Computed values

Formula, Symmetry, Theory, Remark, Result, lab value
FrBi₂F₇, Cmmm, DFT (r2SCAN), -, convex hull distance ΔE_hull 12 meV/atom; density 6.46 g cm⁻³; E_form (SOC) -2.559 eV/atom, -
NaNpO(PO₄), C2/c, DFT (r2SCAN), -, convex hull distance ΔE_hull 21 meV/atom; cohesive energy 5.76 eV/atom; density 5.34 g cm⁻³; E_form (SOC) -2.884 eV/atom, -
LiLa4AuO8, Cmmm, DFT (r2SCAN), -, convex hull distance ΔE_hull 0.0 meV/atom; cohesive energy 6.08 eV/atom; density 7.13 g cm⁻³; E_form (SOC) -2.989 eV/atom, -
chalcopyrite AgAlS2, I-42d, DFT (r2SCAN), -, convex hull distance ΔE_hull 0.0 meV/atom; cohesive energy 4.01 eV/atom; density 3.89 g cm⁻³, "density = 3.93 g/cm³ (chalcopyrite, 298 K)"
CsRbRuO₄, P2₁/m, DFT (r2SCAN), -, convex hull distance ΔE_hull 19 meV/atom; cohesive energy 4.20 eV/atom; density 4.32 g cm⁻³, -
Rb₃TbHo₂Se₆, C2/m, r2SCAN+rVV10, 4f levels left out, convex hull distance ΔE_hull 0.0 meV/atom; density 5.64 g cm⁻³, -
Ga₂P₃O₉F₃, P6₃/m, DFT (r2SCAN), -, convex hull distance ΔE_hull 0.0 meV/atom; cohesive energy 5.04 eV/atom; density 3.37 g cm⁻³, -
tribarium diphosphide, P-3m1, r2SCAN+rVV10, -, convex hull distance ΔE_hull 26 meV/atom; cohesive energy 3.99 eV/atom; density 4.47 g cm⁻³, -
La3MnInS7, P63, DFT (r2SCAN), -, convex hull distance ΔE_hull 0.0 meV/atom; cohesive energy 5.11 eV/atom; density 4.69 g cm⁻³, -
HBr phase III, Cmc21, r2SCAN+rVV10, -, convex hull distance ΔE_hull 0.0 meV/atom; cohesive energy 2.17 eV/atom; density 3.13 g cm⁻³, "HBr (cubic, Fm-3m): density = 2.78 g/cm³ (100 K)"
K₂CuBr₃, Pnma, r2SCAN+rVV10, -, convex hull distance ΔE_hull 3 meV/atom; cohesive energy 3.17 eV/atom; density 3.65 g cm⁻³, -
SrReCl₆, R-3, r2SCAN+rVV10, -, convex hull distance ΔE_hull 22 meV/atom; cohesive energy 3.86 eV/atom; density 3.85 g cm⁻³; E_form (SOC) -1.629 eV/atom, -
SrNF, C2/m, DFT (r2SCAN), -, convex hull distance ΔE_hull 30 meV/atom; cohesive energy 4.91 eV/atom; density 4.21 g cm⁻³, -
FrCmPo2, R-3m, r2SCAN+rVV10, -, convex hull distance ΔE_hull 0.0 meV/atom; density 8.42 g cm⁻³; M_tot 0.00 μB per formula unit; E_form (SOC) -1.179 eV/atom, -
PbFCl-type lanthanum fluoroselenide, -, DFT (r2SCAN), -, convex hull distance ΔE_hull 8 meV/atom; cohesive energy 5.78 eV/atom; density 6.35 g cm⁻³, -
AgInGe2O6, C2/c, DFT (r2SCAN), -, convex hull distance ΔE_hull 90 meV/atom; cohesive energy 4.50 eV/atom; density 5.91 g cm⁻³, -
NdCoB₅O₁₀, P2₁/c, r2SCAN+U, 4f levels left out, convex hull distance ΔE_hull 0.0 meV/atom; density 4.43 g cm⁻³; total magnetization excluding 4f moments 3 μB per formula unit, -
LaZr₃F₁₅, R3m, DFT (r2SCAN), -, convex hull distance ΔE_hull 23 meV/atom; cohesive energy 5.92 eV/atom; density 4.20 g cm⁻³, -
FeZrCl6, C2/c, r2SCAN+U+rVV10, -, convex hull distance ΔE_hull 0.0 meV/atom; density 2.98 g cm⁻³, -
Lu₆Si₄O₁₇, P2/c, DFT (r2SCAN), -, convex hull distance ΔE_hull 2 meV/atom; cohesive energy 7.01 eV/atom; density 6.94 g cm⁻³, -
K3CeAc3O8, R-3m, DFT (r2SCAN), -, convex hull distance ΔE_hull 55 meV/atom; cohesive energy 5.60 eV/atom; density 5.70 g cm⁻³; E_form (SOC) -2.942 eV/atom, -
GeTa(PO₄)₃, R3c, DFT (r2SCAN), -, convex hull distance ΔE_hull 0.0 meV/atom; cohesive energy 5.75 eV/atom; density 3.98 g cm⁻³; E_form (SOC) -2.445 eV/atom, -
K2TeSe3, P21/c, r2SCAN+rVV10, -, convex hull distance ΔE_hull 8 meV/atom; cohesive energy 2.91 eV/atom; density 3.55 g cm⁻³; E_form (SOC) -0.826 eV/atom, -
cobalt rhodium oxide, Fd-3m, r2SCAN+U, -, convex hull distance ΔE_hull 0.0 meV/atom; density 7.04 g cm⁻³, -